Simulation summary

Ti5SeTe3 (I4/m), random alloy
functional: DFT-r2SCAN
formation energy: -0.87 eV/atom

Y2Ni16Al (R3m)
functional: DFT-r2SCAN
formation energy: -0.24 eV/atom

In4HgSeTe2 (No. 10)
functional: DFT (LDA)
remark: doubtful: it includes the strain energy of another functional's geometry
formation energy: -0.27 eV/atom

Ta3Ni2Pt3 (No. 71)
functional: DFT-r2SCAN
formation energy: -0.53 eV/atom

Ti2CrRh5 (No. 55)
functional: DFT-r2SCAN
formation energy: -0.62 eV/atom

IrCu2Al4 (No. 65)
functional: DFT-r2SCAN
formation energy: -0.53 eV/atom

ZnGa9Al2 (No. 123)
functional: DFT-r2SCAN
formation energy: 0.15 eV/atom

K2SrSn4 (No. 15)
functional: DFT-r2SCAN
formation energy: -0.42 eV/atom

La3Cu2In4 (C2/m)
functional: DFT-r2SCAN
formation energy: -0.52 eV/atom

Mg5Pd (No. 123)
functional: r2SCAN+SOC
remark: doubtful: it includes the strain energy of another functional's geometry
formation energy: -0.24 eV/atom

EuRhGe3 (No. 107)
functional: DFT-r2SCAN
formation energy: -0.67 eV/atom

delafossite CuGaO2 (R-3m)
functional: DFT-PBEsol
formation energy: -1.38 eV/atom

Mg2Au4Zn3 (No. 12)
functional: DFT-r2SCAN
formation energy: -0.36 eV/atom

SrAgTeCl (No. 129)
functional: DFT (LDA)
remark: doubtful: it includes the strain energy of another functional's geometry
formation energy: -1.44 eV/atom

chalcopyrite AgGaS2 (I-42d)
functional: optB88-vdW
formation energy: -0.55 eV/atom
measured: formation enthalpy -302.8 kJ/mol (298 K, EMF)

C20H24CuN2O4 (No. 2)
functional: r2SCAN+rVV10
formation energy: -0.24 eV/atom